Computed values

Within r²SCAN, InAu2Sb (space group Pm) is found to have a unit cell volume of 88.36 Å³ and a number of formula units Z of 1.
InAu (space group I41/amd) was studied in PBEsol, where its cell volume V equals 158.1 Å³ and its number of formula units Z equals 4.